1. Ba3MgPt2O9 [P63/mmc]: r2SCAN bulk modulus 114 GPa
2. Li2O4SiSr [Ama2, #40]: r2SCAN+U ΔSCF, scaled to measurement estimated energy of Ce³⁺'s lowest 4f-5d absorption 3.50 eV
3. Ga4Al2NSb5 [Pm]: MACE-MPA-0 (machine-learned potential) energy of formation -0.05 eV/atom
4. interface of Zn0.3125Hg0.6875Te with Mg0.4375Hg0.5625Te on a (001) CdTe substrate: HSE06 + SOC electron barrier from the first layer into the second 0.422 eV, hole barrier from the first layer into the second 0.369 eV, computed first layer's gap 0.176 eV, computed second layer's gap 0.968 eV